## Sr4La5C18 [C2/c]
r²SCAN results
magnetic moment: 0.00 μB per formula unit

## Mg5Sc2O8 [Immm]
r²SCAN results
magnetic moment: 0.00 μB per formula unit

## TcMn6Ir6 [Pmmm]
r²SCAN results
magnetic moment: 0.00 μB per formula unit

## Sr-122 [I4/mmm]
MS2 results
remark: in its own antiferromagnetic order
magnetic moment: 0.00 μB per formula unit

## Co6Zn3SnPb2 [Immm]
vdW-DF results
remark: another spin order may be lower
magnetic moment: 1.95 μB per formula unit

## TlIn5S8 [Cm]
r²SCAN results
magnetic moment: 0.00 μB per formula unit

## Ca2Co2AgAuGe4 [C222]
r²SCAN results
remark: not the ground state
magnetic moment: 3.39 μB per formula unit

## ThRuH3 [Pm-3m]
PBE results
magnetic moment: 0.00 μB per formula unit

## Nb3B [Cmcm]
r²SCAN results
magnetic moment: 0.00 μB per formula unit

## chromium niobate [P2/c]
r²SCAN results
magnetic moment: 0.00 μB per formula unit

## WV3C2N2 [P-6m2]
PBEsol results
remark: another spin order may be lower
magnetic moment: 0.64 μB per formula unit

## NiMn2Ti3(PO4)6 [R3]
r2SCAN+U results
remark: the magnetic order is undecided
magnetic moment: 12.00 μB per formula unit

## CuAgBiO4 [P-1]
PBEsol results
magnetic moment: 0.23 μB per formula unit

## Fe6CoSi [P4/mmm]
r²SCAN results
magnetic moment: 16.97 μB per formula unit

## Mn2CoNi [Fm-3m]
r²SCAN results
magnetic moment: 9.06 μB per formula unit

## MnPd3Au5 [Imm2]
r²SCAN results
remark: the magnetic order is undecided
magnetic moment: 4.69 μB per formula unit

## Li2Hg2Te3 [Imm2]
r²SCAN results
magnetic moment: 0.00 μB per formula unit

## Pa4Al3 [P6/mmm]
r²SCAN results
magnetic moment: 0.00 μB per formula unit

## CuZnAuSiTe4 [I-4]
HSE06+D3 results
magnetic moment: 0.00 μB per formula unit

## SnGe4O9 [C2]
r²SCAN results
magnetic moment: 0.00 μB per formula unit

## Li2CdGe [F-43m]
r2SCAN+D4 results
magnetic moment: 0.00 μB per formula unit

## Sr2HfReO6 [P-62c]
r²SCAN results
magnetic moment: 0.00 μB per formula unit

## Sr2NiN2 [I4/mmm]
r²SCAN results
remark: the magnetic order is undecided
magnetic moment: 0.00 μB per formula unit

## scheelite-type CaMoO4 [I41/a]
HSE06 results
magnetic moment: 0.00 μB per formula unit